Calculated properties

Compound  Space group  Method  Result
FeSnWO6  C2/c  r²SCAN+U  stiffness coefficient c44 114 GPa; stiffness coefficient c55 124 GPa; stiffness coefficient c66 93.7 GPa; stiffness coefficient c15 -4.3 GPa; stiffness coefficient c25 -11.8 GPa; stiffness coefficient c35 3.1 GPa
BaAlPbH  P3m1  r²SCAN+rVV10  stiffness coefficient c11 104 GPa; stiffness coefficient c12 21.7 GPa; stiffness coefficient c13 19.4 GPa; stiffness coefficient c33 55.8 GPa; stiffness coefficient c44 34.5 GPa; stiffness coefficient c14 -14.8 GPa
CuC2O2N2H10Cl2  P-1  r²SCAN+rVV10  stiffness coefficient c45 0.2 GPa; stiffness coefficient c46 -6.1 GPa; stiffness coefficient c56 -0.9 GPa
Y2NiRh3  R-3m  r2SCAN meta-GGA  stiffness coefficient c11 248 GPa; stiffness coefficient c12 120 GPa; stiffness coefficient c13 106 GPa; stiffness coefficient c33 256 GPa; stiffness coefficient c44 46.5 GPa; stiffness coefficient c14 10.5 GPa
pyrochlore Tm2Ru2O7  -  r2SCAN meta-GGA  stiffness coefficient c11 362 GPa; stiffness coefficient c12 145 GPa; stiffness coefficient c44 96.8 GPa
Co4CuGa11  P2/m  r2SCAN meta-GGA  stiffness coefficient c46 5.0 GPa
La2ZrTiIr2  Ibam  r2SCAN meta-GGA  stiffness coefficient c44 11.2 GPa; stiffness coefficient c55 32.6 GPa; stiffness coefficient c66 15.2 GPa
Ca2FeSn2  C2/m  r2SCAN meta-GGA  stiffness coefficient c46 1.2 GPa
HfTi2Al2  P4/mbm  r2SCAN meta-GGA  stiffness coefficient c11 224 GPa; stiffness coefficient c12 56.3 GPa; stiffness coefficient c13 69.7 GPa; stiffness coefficient c33 183 GPa; stiffness coefficient c44 102 GPa; stiffness coefficient c66 84.1 GPa
Pt2Ga  Pmma  r2SCAN meta-GGA  stiffness coefficient c11 297 GPa; stiffness coefficient c12 172 GPa; stiffness coefficient c13 145 GPa; stiffness coefficient c22 303 GPa; stiffness coefficient c23 175 GPa; stiffness coefficient c33 319 GPa
YPd3Zn2  P63/mmc  r2SCAN meta-GGA  stiffness coefficient c11 189 GPa; stiffness coefficient c12 115 GPa; stiffness coefficient c13 88.5 GPa; stiffness coefficient c33 147 GPa; stiffness coefficient c44 31.1 GPa
RhIr2Zn5  I4/mmm  r2SCAN meta-GGA  stiffness coefficient c11 240 GPa; stiffness coefficient c12 172 GPa; stiffness coefficient c13 167 GPa; stiffness coefficient c33 253 GPa; stiffness coefficient c44 119 GPa; stiffness coefficient c66 119 GPa
C12H20CoN2O12  P-1  r²SCAN+U+rVV10  stiffness coefficient c11 22.1 GPa; stiffness coefficient c12 18.7 GPa; stiffness coefficient c13 17.6 GPa; stiffness coefficient c22 52.7 GPa; stiffness coefficient c23 31.5 GPa; stiffness coefficient c33 45.3 GPa
La2Pd5Cu5  Pmmm  r2SCAN meta-GGA  stiffness coefficient c44 42.9 GPa; stiffness coefficient c55 49.2 GPa; stiffness coefficient c66 44.4 GPa
Na3LiZr2Se6  C2/m  r2SCAN meta-GGA  stiffness coefficient c46 5.0 GPa
Ag2SF  Imma  r2SCAN meta-GGA  stiffness coefficient c44 8.9 GPa; stiffness coefficient c55 9.2 GPa; stiffness coefficient c66 8.4 GPa
Nd2WC2  P42/mnm  r2SCAN meta-GGA  stiffness coefficient c11 264 GPa; stiffness coefficient c12 84.6 GPa; stiffness coefficient c13 91.4 GPa; stiffness coefficient c33 196 GPa; stiffness coefficient c44 71.2 GPa; stiffness coefficient c66 85.4 GPa
K2Zr3OF12  R-3m  r2SCAN meta-GGA  stiffness coefficient c11 171 GPa; stiffness coefficient c12 64.0 GPa; stiffness coefficient c13 24.7 GPa; stiffness coefficient c33 71.1 GPa; stiffness coefficient c44 25.5 GPa; stiffness coefficient c14 -2.5 GPa
YSi2 (yttrium disilicide)  C2/m  r2SCAN meta-GGA  stiffness coefficient c44 53.3 GPa; stiffness coefficient c55 63.0 GPa; stiffness coefficient c66 80.5 GPa; stiffness coefficient c15 -12.4 GPa; stiffness coefficient c25 5.1 GPa; stiffness coefficient c35 -18.8 GPa
La2MgWO6  P-1  r²SCAN+U  stiffness coefficient c45 10.7 GPa; stiffness coefficient c46 10.8 GPa; stiffness coefficient c56 -12.0 GPa
Y2Pd3AgSi4  P-4m2  r2SCAN meta-GGA  stiffness coefficient c11 205 GPa; stiffness coefficient c12 78.7 GPa; stiffness coefficient c13 112 GPa; stiffness coefficient c33 197 GPa; stiffness coefficient c44 50.8 GPa; stiffness coefficient c66 42.4 GPa
Yb2In  Pnma  r2SCAN meta-GGA  stiffness coefficient c44 28.1 GPa; stiffness coefficient c55 15.5 GPa; stiffness coefficient c66 21.4 GPa
La4P3O4  Amm2  r2SCAN meta-GGA  stiffness coefficient c44 38.8 GPa; stiffness coefficient c55 20.8 GPa; stiffness coefficient c66 50.3 GPa
Mn(H2PO4)2·2H2O  P2_1/c  r²SCAN+U+rVV10  stiffness coefficient c44 33.0 GPa; stiffness coefficient c55 23.6 GPa; stiffness coefficient c66 23.4 GPa; stiffness coefficient c15 -13.0 GPa; stiffness coefficient c25 -8.2 GPa; stiffness coefficient c35 -18.4 GPa